First-principles data

r²SCAN run on Pb7Th3Si6O25 [P3] finished: magnetization M = 0.00 μB per atom
r2SCAN+D3(BJ) run on B2NP [P-6m2], under 2 GPa pressure finished: directional harmonic mean hole mass ⟨1/m_h*⟩⁻¹ = 0.112 m0